DFT results

r2SCAN gives Zn3InGaO6 in R3m a bulk modulus of 167 GPa.
PET-OMat-S (machine-learned potential) gives Ge3Sn3S4Se2 in P3m1 a bulk modulus of 35 GPa.
PET-OMat-S (machine-learned potential) predicts that Li2PbGeS3Se in Cc has a bulk modulus of 23 GPa.
r2SCAN+rVV10 gives H10B2N2 in Pc a bulk modulus of 18 GPa.